Calculated properties

At the r2SCAN level, monoclinic Co2NiSe4 shows a normalized volume derivative of the magnetic moment, (V/M)(dM/dV) of 2.95 and a B of 75.9 GPa.
At the r2SCAN level, D03-ordered CoFe3 shows a L* value of 80, a CIE a* of -1, a yellowness (b*) of 2 and a chroma C* of 2.